Computed values

When Ba3 Ni1 O9 Ta2 in P-3m1, No. 164 is calculated with revPBE+D3, the cell volume V (Z = 1) is 204.1 Å³. When C1 Hf1 N2 Ti2 in Imm2, No. 44 is calculated with SevenNet-0 (machine-learned potential), the unit-cell volume is 127.2 Å³ and the number of formula units Z is 2.